DFT results

| formula | symmetry | method | remark | enthalpy of formation [eV/atom] |
|---|---|---|---|---|
| Hg2Pd3 | C2/m | MACE-MPA-0 (machine-learned potential) | - | -0.13 |
| Ga2Te2ClBr | Cm | r2SCAN+D3(BJ) | - | -0.77 |
| CsMg6Al5Te14 | P1 | r²SCAN | - | -0.88 |
| Cs₂CeBr₅ | Pnma, no. 62 | r2SCAN+U | - | -2.20 |
| Cd₃Zn₂S₅ | I4̄m2, no. 119 | MS-PBEl | - | -0.63 |
| Co₂CuAl | P4/mmm, no. 123 | HSE06 | doubtful: it relaxed to a cell whose proportions differ from the given one's by over 8% | -0.29 |
| Pt4Sn5 | P63/mmc | r²SCAN | - | -0.54 |
| Ag2FeI4 | I-42m | r2SCANh | - | -0.43 |
| DyMnSi | Pnma, no. 62 | r²SCAN | - | -0.67 |
| CoSi₄ | I4/mmm, no. 139 | r²SCAN | - | -0.11 |
| YAu₂Sb | I4/mmm, no. 139 | r²SCAN | - | -0.66 |
| BaSbF5 | Pbcm | r2SCAN+rVV10 | - | -3.31 |
| Li₁₁Ga₄C₂₄ | P3̄m1, no. 164 | r²SCAN | - | -0.08 |
| CaZnSi₃O₈ | P1̄, no. 2 | r²SCAN | - | -2.91 |
| AuInTe₂ | I4̄2m, no. 121 | MS2 | doubtful: it includes the strain energy of another functional's geometry | -0.19 |
| Ti4CoCu3 | Pmm2 | PBEsol | - | -0.15 |
| Cs₂TlRh₃F₁₂ | R3̄m, no. 166 | r²SCAN | - | -2.15 |
| BaRhSb2 | Cmcm | r²SCAN | - | -0.89 |
| Ni3Cu | Pmm2 | r²SCAN | - | 0.07 |
| Mg₆CoSn₂ | P6̄2m, no. 189 | r²SCAN | - | -0.05 |
| Tl₂CdSnSe₄ | I4̄2m, no. 121 | HSE06+D3 | - | -0.54 |
| SrCaLaSbO₆ | Pc, no. 7 | r²SCAN | - | -2.92 |
| Ba₂Zn₇Tl | P4̄m2, no. 115 | vdW-DF-C09 | doubtful: it includes the strain energy of another functional's geometry | -0.14 |
| Ca₂LaRuO₆ | Pc, no. 7 | r²SCAN | - | -2.72 |
| Rb₂LaDySe₄ | P2/m, no. 10 | r2SCAN+rVV10 | - | -2.05 |
| CsRbMnF5 | Pmmm | r2SCAN+U | - | -3.00 |
| K3Ca(CO3)(PO4) | P21/m | r²SCAN | - | -2.44 |
| Cu6SnGe | P-6m2 | r²SCAN | - | 0.04 |
| Cu2ZnGeSe3Te | Cm | PBEsol | - | -0.28 |
| NbCoB₂ | Pnma, no. 62 | r²SCAN | - | -0.60 |
| Ba₂Sc₂Mg₁₅ | R3̄m, no. 166 | r²SCAN | - | -0.04 |
| AlTa4Te6Se2 | Imm2 | r2SCAN+rVV10 | - | -0.58 |